{"compound": "trigonal TiZrHfSe6", "space_group": "P3m1", "method": "MACE-MPA-0 (machine-learned potential)", "cell volume [Å³]": 192.3, "number of atoms in the cell": 9, "volume per atom [Å³]": 21.37}
{"compound": "MgPtSi", "space_group": "Pnma", "method": "r²SCAN", "cell volume [Å³]": 210.2, "number of atoms in the cell": 12}
{"compound": "monoclinic AlMnTe4", "space_group": "P2/m", "method": "r2SCAN+rVV10", "cell volume (6 atoms) [Å³]": 163.9}
{"compound": "monoclinic TaSc2C2", "space_group": "C2/c", "method": "r²SCAN", "cell volume (20 atoms) [Å³]": 291.2, "volume per atom [Å³]": 14.56}
{"compound": "trigonal BiSb2Se5", "space_group": "P-3m1", "method": "r2SCAN+rVV10", "cell volume (48 atoms) [Å³]": 1319}
{"compound": "rhombohedral GaAl3YSr", "space_group": "R3m", "method": "SevenNet-l3i5 (machine-learned potential)", "cell volume (hexagonal axes) [Å³]": 389.7, "number of formula units Z": 3}
{"compound": "tetragonal AlWMo2", "space_group": "P4/mmm", "method": "GGA-PBEsol", "cell volume [Å³]": 61.01, "number of formula units Z": 1}
{"compound": "monoclinic GaLiSTe", "space_group": "Cc", "method": "PET-OMat-S (machine-learned potential)", "cell volume [Å³]": 403.2, "number of atoms in the cell": 16}
{"compound": "rhombohedral V2Nb2Ta2ZrHfC8", "space_group": "R3m", "method": "SevenNet-0 (machine-learned potential)", "cell volume (hexagonal axes, 48 atoms) [Å³]": 533.6}
{"compound": "tetragonal NbO2", "space_group": "I4_1/a", "method": "GGA-PBEsol", "cell volume (Z = 16) [Å³]": 552.1, "volume per atom [Å³]": 11.50}
{"compound": "monoclinic C4H6S2", "space_group": "P2_1/c", "method": "PET-OMAD-S+D3(BJ) (machine-learned potential)", "cell volume [Å³]": 505.3, "number of formula units Z": 4}
{"compound": "monoclinic SnGe5Se3TeS2", "space_group": "Cm", "method": "PET-OMat-S (machine-learned potential)", "cell volume [Å³]": 594.3, "number of formula units Z": 2}